* C7H5NdO7S (P-1, no. 2): r2SCAN+rVV10 shifted to the HSE06 gap refractive index at 589 nm (at 23° from b) 1.62, refractive index at 589 nm (at 27° from a) 1.90, refractive index at 589 nm (nearly perpendicular to the ab plane) 1.98
* lanthanum gallium fluoride (LaGaF6) (R-3m, no. 166): r2SCAN shifted to the HSE06 gap refractive index at 589 nm (across c) 1.54, refractive index at 589 nm (along c) 1.55
* Pr3Rb3P4S16 (P-1, no. 2): r2SCAN+rVV10 shifted to the HSE06 gap refractive index at 589 nm (at 42° from b) 2.19, refractive index at 589 nm (at 35° from c) 2.27, refractive index at 589 nm (at 5° from a) 2.28
* C9H13Cl2N3O (P-1, no. 2): r2SCAN+rVV10 shifted to the HSE06 gap refractive index at 589 nm (at 26° from a) 1.62, refractive index at 589 nm (at 30° from c) 2.00, refractive index at 589 nm (at 40° from b) 2.10
* Sc2(CN2)3 (R-3c): r2SCAN shifted to the HSE06 gap refractive index at 589 nm (across c) 1.82, refractive index at 589 nm (along c) 2.63
* CuLaSrTe2Se (Cmcm, no. 63): r2SCAN+rVV10 shifted to the HSE06 gap refractive index at 589 nm (along a) 3.22, refractive index at 589 nm (along b) 3.34, refractive index at 589 nm (along c) 3.19
* strontium iron oxide (SrFe2O4) (P21/c, no. 14): r2SCAN+U shifted to the HSE06 gap refractive index at 589 nm (at 12° from a) 1.99, refractive index at 589 nm (along b) 2.00, refractive index at 589 nm (at 53° from c) 2.00
* Rb2ZrSe3 (Cmcm): r2SCAN+rVV10 shifted to the HSE06 gap refractive index at 589 nm (along a) 2.27, refractive index at 589 nm (along b) 2.34, refractive index at 589 nm (along c) 3.26
* K2CaCr2O8·2H2O (P-1, no. 2): r2SCAN shifted to the HSE06 gap refractive index at 589 nm (at 14° from a) 1.84, refractive index at 589 nm (at 24° from c) 1.85, refractive index at 589 nm (at 21° from b) 1.89
* La2NCl3 (Ibam, no. 72): r2SCAN shifted to the HSE06 gap refractive index at 589 nm (along a) 2.07, refractive index at 589 nm (along b) 2.07, refractive index at 589 nm (along c) 2.11
* Pt3P2S8 (P-3m1, no. 164): r2SCAN+rVV10 shifted to the HSE06 gap refractive index at 589 nm (across c) 2.62, refractive index at 589 nm (along c) 2.77
* lanthanum cobalt oxide (La4Co3O9) (Pnma, no. 62): r2SCAN+U shifted to the HSE06 gap refractive index at 589 nm (along a) 2.15, refractive index at 589 nm (along b) 2.19, refractive index at 589 nm (along c) 2.19
* lithium lanthanum titanium oxide (LiLaTiO4) (P4/nmm, no. 129): r2SCAN shifted to the HSE06 gap refractive index at 589 nm (across c) 2.10, refractive index at 589 nm (along c) 2.12
* Cs2PbN2O6Cl2 (I41/amd, no. 141): r2SCAN shifted to the HSE06 gap refractive index at 589 nm (across c) 1.84, refractive index at 589 nm (along c) 1.80
* rubidium yttrium uranium selenide (Rb3YU2Se6) (C2/m, no. 12): r2SCAN+rVV10 shifted to the HSE06 gap refractive index at 589 nm (at 35° from b) 2.08, refractive index at 589 nm (at 36° from a) 2.25, refractive index at 589 nm (at 29° from c) 2.22
* Sr2TiO(PO4)2 (Cc): r2SCAN shifted to the HSE06 gap refractive index at 589 nm (at 23° from c) 1.81, refractive index at 589 nm (along b) 1.82, refractive index at 589 nm (at 54° from a) 1.92
* potassium samarium actinium telluride (K3Sm2AcTe6) (C2/m, no. 12): r2SCAN+rVV10 shifted to the HSE06 gap refractive index at 589 nm (perpendicular to the ab plane) 2.55, refractive index at 589 nm (along b) 2.81, refractive index at 589 nm (along a) 2.82
* C11H11N3S2 (P-1, no. 2): r2SCAN+rVV10 shifted to the HSE06 gap refractive index at 589 nm (at 54° from c) 1.70, refractive index at 589 nm (at 29° from a) 2.03, refractive index at 589 nm (at 35° from b) 2.15
* ordered Cs1.5Rb0.5Po (P-4m2, no. 115): r2SCAN+rVV10 shifted to the HSE06 gap refractive index at 589 nm (across c) 2.15, refractive index at 589 nm (along c) 2.16
* AlCuCOCl4 (P-1, no. 2): r2SCAN+rVV10 shifted to the HSE06 gap refractive index at 589 nm (at 17° from a) 1.66, refractive index at 589 nm (at 25° from c) 1.66, refractive index at 589 nm (at 6° from b) 1.78
* barium lead thorium oxide (Ba2PbThO6) (P21/c, no. 14): r2SCAN shifted to the HSE06 gap refractive index at 589 nm (along b) 2.10, refractive index at 589 nm (nearly perpendicular to the ab plane) 2.10, refractive index at 589 nm (at 9° from a) 2.12
* Sr3ScRhO6 (R-3c): r2SCAN shifted to the HSE06 gap refractive index at 589 nm (across c) 2.04, refractive index at 589 nm (along c) 2.20
* GaGeS (R-3m, no. 166): r2SCAN+rVV10 shifted to the HSE06 gap refractive index at 589 nm (across c) 3.13, refractive index at 589 nm (along c) 3.22
* NH4MnBr3 (P63, no. 173): r2SCAN+U+rVV10 shifted to the HSE06 gap refractive index at 589 nm (across c) 1.85, refractive index at 589 nm (along c) 1.84
* PtSnSe (Pca21): r2SCAN shifted to the HSE06 gap refractive index at 589 nm (along a) 4.81, refractive index at 589 nm (along b) 5.05, refractive index at 589 nm (along c) 4.85
* Sr6Ga2RuO12 (C2/m): r2SCAN shifted to the HSE06 gap refractive index at 589 nm (at 40° from a) 2.01, refractive index at 589 nm (perpendicular to the ab plane) 2.15, refractive index at 589 nm (at 39° from b) 2.76
* thallium strontium fluoride (Tl2SrF8) (C2/m, no. 12): r2SCAN shifted to the HSE06 gap refractive index at 589 nm (at 34° from c) 1.67, refractive index at 589 nm (at 22° from a) 1.72, refractive index at 589 nm (along b) 1.72
* PdTl2BrCl3 (Amm2, no. 38): r2SCAN+rVV10 shifted to the HSE06 gap refractive index at 589 nm (along a) 1.99, refractive index at 589 nm (along b) 2.18, refractive index at 589 nm (along c) 2.18
* Cs2P2S6 (Immm, no. 71): r2SCAN+rVV10 shifted to the HSE06 gap refractive index at 589 nm (along a) 2.18, refractive index at 589 nm (along b) 1.96, refractive index at 589 nm (along c) 2.17
* lanthanum manganese aluminum selenide (La12Mn3Al4Se28) (P1, no. 1): r2SCAN+rVV10 shifted to the HSE06 gap refractive index at 589 nm (at 33° from a) 2.86, refractive index at 589 nm (at 57° from a) 2.91, refractive index at 589 nm (at 21° from c) 2.95
* CsTl2PuI6 (P1): r2SCAN+rVV10 shifted to the HSE06 gap refractive index at 589 nm (at 38° from c) 2.01, refractive index at 589 nm (at 45° from b) 2.02, refractive index at 589 nm (at 31° from a) 2.02
* ZnTbB5O10 (P21/c, no. 14): r2SCAN shifted to the HSE06 gap refractive index at 589 nm (at 11° from a) 1.73, refractive index at 589 nm (along b) 1.75, refractive index at 589 nm (at 52° from c) 1.76